DFT results

Crystal  Symmetry  Case  Theory  Remark  Result
cadmium(II) iodide  -  2D sheet  WC  -  CBM effective mass 0.48 m_e
BeHgGe2As4  Aem2  -  r²SCAN  -  energy difference ΔE with respect to the I-42m ordered configuration 11.27 meV per atom
PtAg2Ga8 intermetallic  C2/m  -  r²SCAN  -  mean net atomic charge of Pt from Bader analysis -1.32 e; mean net atomic charge of Ag from Bader analysis -0.28 e; mean net atomic charge of Ga from Bader analysis 0.23 e
Ba(PF6)F  P-1  Ba_i, optimal growth conditions for forming the defect  r²SCAN with HSE06 band edges  further charges may be stable  charge-state +2 formation energy (EF at the VB maximum) -4.58 eV; charge-state 0 formation energy (EF at the VB maximum) 4.20 eV
YAl2Hf3C5N  P1  -  GGA-PBEsol  -  volume 12.3 Å³/atom
delafossite copper indium oxide  R-3m  under uniaxial strain of +1.5% in the [11-20] direction, other dimensions fixed  AM05  -  theoretical minimum vertical band gap 0.660 eV
ReAu11Bi6Sb12Te6  P-3  -  r²SCAN  -  volume 26.4 Å³/atom
Y5Ga2Bi intermetallic  I4/mcm  -  r²SCAN  -  6s-projected electron count per Bi site in the occupied bands 1.6; occupied Bi 6s band center relative to the Fermi level -11.51 eV; 6p-projected electron count per Bi site in the occupied bands 3.8; occupied Bi 6p band center relative to the Fermi level -3.15 eV
BaGe  Cmcm  -  r²SCAN+rVV10  -  formation energy from the elements -0.74 eV atom⁻¹
LiAcPu2N4 (lithium actinium plutonium nitride)  Cmcm  -  r²SCAN  -  magnetic moment at the Pu site 3.62 Bohr magnetons
Li2SrTa2O7 (lithium strontium tantalum oxide)  I4/mmm  holes  HSE06 + SOC  -  largest ratio of power factor to scattering time at 300 K 15 ×10¹⁰ W/(m K² s); largest ratio of power factor to scattering time at 600 K 35 ×10¹⁰ W/(m K² s); largest ratio of power factor to scattering time at 900 K 50 ×10¹⁰ W/(m K² s)
Sr2MgIn3Sn4  P-4m2  -  r²SCAN  -  plasma frequency ωp 4.95 eV; square root of the mean-square Fermi velocity 10.2 ×10⁵ m/s; product of resistivity and mean free path 22.4 ×10⁻¹⁶ Ω m²; smallest intraband plasma frequency 1.58 eV; largest principal plasma frequency 5.96 eV; resistivity–mean free path product along the best axis 16.0 ×10⁻¹⁶ Ω m²
CuSbTe  Pnma  -  PET-OMAD-S (machine-learned potential)  -  isotropic shear modulus μ (Hill approximation) 17.27 GPa; aggregate Young's modulus Y (VRH) 46.50 GPa; ν (Hill average) 0.346; longitudinal wave speed cL in a polycrystal 3.436 km/s; polycrystalline shear wave velocity 1.667 km/s; elastic Debye temperature θD 183.9 K
Bi2FeGaO6 (bismuth iron gallium oxide)  P1  -  r²SCAN+U  -  hydrostatic pressure coefficient of the energy gap -19.4 meV/GPa; theoretical bandgap volume deformation potential αV 1.45 eV; theoretical slope of the minimum direct gap vs. ln(V/V0) 1.45 eV; volume dependence of the magnetic moment, ∂ln m/∂ln V 0.07; K 74.8 GPa
ZnNiTe (zinc nickel telluride)  R3m  -  r²SCAN+rVV10  -  bulk modulus K 46 GPa
RbAg2RhF6 (rubidium silver rhodium fluoride)  R-3  (11-20) biaxial strain, ε = +1.6%  WC  -  volume 16.7 Å³/atom